Simulation summary

Within PET-OMat-S (machine-learned potential), TaZrCN (Pmm2) is found to have a cell volume V (8 atoms) of 93.35 Å³.
orthorhombic Hg3ZnSe2Te2 (Pmm2, #25) was studied in PET-OMat-S (machine-learned potential), where its cell volume V (8 atoms) equals 254.8 Å³ and its volume per atom equals 31.85 Å³.
tetragonal MgLaAlO4 (I4mm, #107) was studied in SevenNet-0 (machine-learned potential), where its cell volume V (Z = 2) equals 175.3 Å³ and its volume per atom equals 12.52 Å³.
Within r2SCAN meta-GGA, tetragonal YCd2 (I4/mmm, #139) is found to have a cell volume V of 144.3 Å³ and a number of atoms in the cell of 6.
Within DFT (PBEsol), hexagonal Ti4GaN2S (P-6m2, #187) is found to have a cell volume V (Z = 1) of 97.99 Å³.
monoclinic Ti4V2PdAu (Pm, #6) was studied in r2SCAN meta-GGA, where its cell volume V (Z = 1) equals 122.9 Å³.
Within PET-OMat-S (machine-learned potential), Nb4AgAu3In4 (Imm2) is found to have a cell volume V of 461.7 Å³ and a number of atoms in the cell of 24.
monoclinic Ba32Y15IrO48F16 (Cm, #8) was studied in r2SCAN meta-GGA, where its cell volume V (Z = 2) equals 4137 Å³.
Within PBE+D3(BJ), trigonal Sb8Se3S (P3m1, #156) is found to have a cell volume V of 322.5 Å³ and a number of formula units Z of 1.
Within PET-MAD-S 1.6 (machine-learned potential), orthorhombic ZrTiSi2 (Cmmm, #65) is found to have a cell volume V of 130.3 Å³, a number of formula units Z of 2 and a volume per atom of 16.29 Å³.
Within PET-OMAD-S (machine-learned potential), In5AlP4Sb2 (Pm) is found to have a cell volume V of 328.2 Å³ and a number of atoms in the cell of 12.
Within r²SCAN+rVV10, Al5Pb2Te2 (P4/m) is found to have a cell volume V (27 atoms) of 663.7 Å³.
Within SevenNet-0+D3(BJ) (machine-learned potential), rhombohedral In2PAs (R3m, #160) is found to have a cell volume V (hexagonal axes) of 321.7 Å³ and a number of formula units Z of 3.
Within r²SCAN+rVV10, trigonal KSc2Te3 (P-3m1, #164) is found to have a cell volume V of 176.8 Å³ and a number of atoms in the cell of 6.
monoclinic Ag4Cu5Sn2Sb (Cm, #8) was studied in DFT (PBEsol), where its cell volume V (24 atoms) equals 383.4 Å³.
cubic tantalum (Ta) (Im-3m, #229) was studied in PET-OMat-S (machine-learned potential), where its cell volume V equals 36.50 Å³ and its number of atoms in the cell equals 2.